Computed values

Compound  Symmetry  System  Method  Remark  Result
ferroelectric orthorhombic HfO₂  -  interstitial palladium atom  r2SCAN with HSE06 band edges  further charges may be stable  N_unpaired (q = -4) 0.00
CaRu₂S₄O₂  C2, #5  -  MACE-MPA-0 (machine-learned potential)  -  lowest q = 0 optical phonon frequency ν_opt (minus sign if imaginary) -44.53 cm⁻¹
cadmium nitride (CdN₆)  C2, #5  -1.2% axial strain in the [100] direction  r2SCAN meta-GGA  -  low-frequency dielectric constant 9
C₆H₁₀Cl₂Cu₂N₂O₂  C2/c, #15  -  r2SCAN+rVV10  -  N 2p PDOS per atom integrated over occupied states 3.8; occupied N 2p band center relative to the valence band maximum -5.64 eV; H 1s PDOS per atom integrated over occupied states 0.6; occupied H 1s band center relative to the valence band maximum -5.87 eV; Cu 3d PDOS per atom integrated over occupied states 9.6; occupied Cu 3d band center relative to the valence band maximum -1.51 eV
MgMnGe₂O₆  C2/c, #15  300 K  r2SCAN+U  -  phonon thermal conductivity along the a axis 7.0 W/(m·K); b-direction phonon thermal conductivity kph 6.8 W/(m·K); κ_lat (c axis) 9.9 W/(m·K)
Li2CdSiO4  Pmn21  at 600 K  r2SCAN meta-GGA  -  phononic part of the thermal conductivity 3.2 W/(m·K); lattice thermal conductivity κ_pure of isotopically pure material 3.2 W/(m·K); lattice thermal conductivity κL for 100 nm grains 2.5 W/(m·K); lattice component of thermal diffusivity 0.93 mm²/s; isochoric heat capacity per unit volume 3.40 MJ/(m³ K); Cv-weighted anharmonic phonon linewidth as % of frequency 4.4
SrLa₄Mg₅ intermetallic  P4/mmm, #123  -  r2SCAN meta-GGA  -  N(EF) 0.84 per eV per atom
calcium palladium telluride (CaPdTe)  P6₃mc, #186  -  r2SCAN meta-GGA  -  shear modulus G 22.0 GPa; elastic modulus 58.7 GPa; Poisson's ratio 0.33; density 6.30 g/cm3; K 50.6 GPa; universal elastic anisotropy index 0.99